We ran r2SCAN on orthorhombic Na2SnS3 (sodium tin sulfide) in #36 and found that its conventional cell volume (24 atoms) is 650.2 Å³.

When monoclinic Zn3CdSTe3 in #8 is calculated with PBEsol+D3, the volume of the conventional unit cell is 427.7 Å³ and the number of formula units Z is 2.

When tetragonal Li2HgCl4 (lithium mercury chloride) in #82 is calculated with HSEsol, the cell volume V is 344.1 Å³, the number of formula units Z is 2 and the volume per atom is 24.58 Å³.

When tetragonal SiGe3 in #115 is calculated with PET-OMat-S (machine-learned potential), the cell volume is 91.49 Å³ and the number of atoms in the cell is 4.

When Au4InAg in R3 is calculated with PET-OMAD-S (machine-learned potential), the unit cell volume (hexagonal axes) is 314.5 Å³ and the number of atoms in the cell is 18.

We ran r2SCAN+rVV10 on rhombohedral Ca2NiGe (calcium nickel germanide) in #160 and found that its unit cell volume (hexagonal axes, Z = 3) is 322.4 Å³.

We ran r2SCAN on tetragonal FeSi2 and found that its cell volume (3 atoms) is 36.68 Å³.

When trigonal LiRhSe2 (lithium rhodium selenide) in #164 is calculated with PBEsol, the unit cell volume (4 atoms) is 69.98 Å³.

We ran r2SCAN+rVV10 on Ag2BiSbSe4 in Imma and found that its unit-cell volume (Z = 4) is 766.4 Å³ and its volume per atom is 23.95 Å³.

When monoclinic Zn2Pb2As3P in #5 is calculated with vdW-DF-cx, the unit cell volume is 426.5 Å³ and the number of formula units Z is 2.

When In4NPAs2 in P-42m is calculated with HSE12s, the cell volume V is 190.7 Å³ and the number of formula units Z is 1.

We ran PBEsol on orthorhombic CaPdSn2 intermetallic in #63 and found that its volume of the unit cell (Z = 4) is 361.4 Å³.